Calculated properties

DFT-r2SCAN run on ZrNiIn5 (P4/mmm) finished: Zr 4d contribution to N(E_F) in states per eV per Zr atom = 0.79, Ni 3d contribution to N(E_F) in states per eV per Ni atom = 0.49, In 5s contribution to N(E_F) in states per eV per In atom = 0.099, In 5p contribution to N(E_F) in states per eV per In atom = 0.23